Computed values

Within HSEsol, NaAgAl2S4 (space group I-4) is found to have a magnetic moment of 0.00 μB per formula unit.
Ag2CdGeS4 (space group Pna21) was studied in r²SCAN+rVV10, where its magnetic moment per formula unit equals 0.00 μB.
VWO5 (space group Amm2) was studied in DFT (r2SCAN) (remark: another spin order may be lower), where its magnetic moment per formula unit equals 0.89 μB.
half-Heusler MnPtSn was studied in DFT (PBE), where its net magnetic moment equals 3.56 μB per formula unit.